Crystal  Space group  Theory  E_f [eV atom⁻¹]
HfPtZn intermetallic  Cmcm  DFT (r2SCAN)  -0.9
NiGeIrO6  P-31c  r2SCAN+U  -1.2
Ca5P3  Pnma  r2SCAN+rVV10  -1.3
Ce6Fe2Ga intermetallic  Immm  DFT (r2SCAN)  0.0